Simulation summary

r²SCAN gives the Mössbauer hyperfine parameters of 99Ru in RuYBN in P4/nmm, no. 129 an isomer shift at Ru nuclei with respect to a metallic Ru absorber of 0.05 mm/s, a ruthenium nuclear quadrupole coupling e²Qq of 0.46 mm/s, an electric field gradient Vzz at Ru of 5.92 ×10²¹ V/m² and an asymmetry parameter η of the Ru EFG tensor of 0.00.
r²SCAN gives the Mössbauer hyperfine parameters of 99Ru in IrRuMn₂ in P4/mmm, no. 123 an isomer shift at Ru nuclei with respect to a metallic Ru absorber of -0.06 mm/s, a ruthenium nuclear quadrupole coupling e²Qq of 0.18 mm/s, an electric field gradient Vzz at Ru of 2.28 ×10²¹ V/m² and an asymmetry parameter η of the Ru EFG tensor of 0.00.
r²SCAN gives the 99Ru Mössbauer spectrum of CoRuIr2O8 in Cmmm an isomer shift at Ru nuclei with respect to a metallic Ru absorber of -0.17 mm/s, a ruthenium nuclear quadrupole coupling e²Qq of 0.89 mm/s, an electric field gradient Vzz at Ru of 11.5 ×10²¹ V/m² and an asymmetry parameter η of the Ru EFG tensor of 0.44.
r²SCAN gives the Mössbauer hyperfine parameters of 99Ru in Ru₂NiScC in P4/mmm, no. 123 an isomer shift at Ru nuclei with respect to a metallic Ru absorber of -0.31 mm/s, a ruthenium nuclear quadrupole coupling e²Qq of 0.61 mm/s, an electric field gradient Vzz at Ru of 7.93 ×10²¹ V/m² and an asymmetry parameter η of the Ru EFG tensor of 0.48.
r²SCAN predicts that the 99Ru Mössbauer spectrum of CoRuAs4 in P2/m has an isomer shift at Ru nuclei with respect to a metallic Ru absorber of -0.41 mm/s, a ruthenium nuclear quadrupole coupling e²Qq of 1.22 mm/s, an electric field gradient Vzz at Ru of 15.8 ×10²¹ V/m² and an asymmetry parameter η of the Ru EFG tensor of 0.82.
r²SCAN gives the Mössbauer hyperfine parameters of 99Ru in Al₄PtRuY₂ in Amm2, no. 38 an isomer shift at Ru nuclei with respect to a metallic Ru absorber of -0.11 mm/s, a ruthenium nuclear quadrupole coupling e²Qq of 0.41 mm/s, an electric field gradient Vzz at Ru of 5.31 ×10²¹ V/m² and an asymmetry parameter η of the Ru EFG tensor of 0.76.
r²SCAN gives the Mössbauer hyperfine parameters of 99Ru in Sn₃RuLa in Pm3̄n, no. 223 an isomer shift at Ru nuclei with respect to a metallic Ru absorber of -0.61 mm/s, a ruthenium nuclear quadrupole coupling e²Qq of 0.53 mm/s, an electric field gradient Vzz at Ru of 6.83 ×10²¹ V/m² and an asymmetry parameter η of the Ru EFG tensor of 0.00.
r²SCAN gives the Mössbauer hyperfine parameters of 99Ru in Ga₅RuY in P4/mmm, no. 123 an isomer shift at Ru nuclei with respect to a metallic Ru absorber of -0.34 mm/s and a ruthenium nuclear quadrupole coupling e²Qq of 0.02 mm/s.
r²SCAN predicts that the Mössbauer hyperfine parameters of 99Ru in Ru₂Y₃Ge₃ in Cmcm, no. 63 has an isomer shift at Ru nuclei with respect to a metallic Ru absorber of -0.39 mm/s, a ruthenium nuclear quadrupole coupling e²Qq of -0.44 mm/s, an electric field gradient Vzz at Ru of -5.65 ×10²¹ V/m² and an asymmetry parameter η of the Ru EFG tensor of 0.59.
r²SCAN predicts that the Mössbauer hyperfine parameters of 99Ru in Ru₄ThAs₁₂ in Im3̄, no. 204 has an isomer shift at Ru nuclei with respect to a metallic Ru absorber of -0.36 mm/s, a ruthenium nuclear quadrupole coupling e²Qq of 0.34 mm/s, an electric field gradient Vzz at Ru of 4.35 ×10²¹ V/m² and an asymmetry parameter η of the Ru EFG tensor of 0.00.
r²SCAN gives the Mössbauer hyperfine parameters of 99Ru in GaRuCo₂C in P4/mmm, no. 123 an isomer shift at Ru nuclei with respect to a metallic Ru absorber of -0.46 mm/s, a ruthenium nuclear quadrupole coupling e²Qq of -0.72 mm/s, an electric field gradient Vzz at Ru of -9.27 ×10²¹ V/m² and an asymmetry parameter η of the Ru EFG tensor of 0.00.
r²SCAN predicts that the 99Ru Mössbauer spectrum of Co2RuInC in P4/mmm has an isomer shift at Ru nuclei with respect to a metallic Ru absorber of -0.49 mm/s, a ruthenium nuclear quadrupole coupling e²Qq of -0.54 mm/s, an electric field gradient Vzz at Ru of -6.96 ×10²¹ V/m² and an asymmetry parameter η of the Ru EFG tensor of 0.00.
r²SCAN predicts that the Mössbauer hyperfine parameters of 99Ru in RuMgBi₂O₆ in P2₁/c, no. 14 has an isomer shift at Ru nuclei with respect to a metallic Ru absorber of -0.28 mm/s, a ruthenium nuclear quadrupole coupling e²Qq of 0.72 mm/s, an electric field gradient Vzz at Ru of 9.26 ×10²¹ V/m² and an asymmetry parameter η of the Ru EFG tensor of 0.16.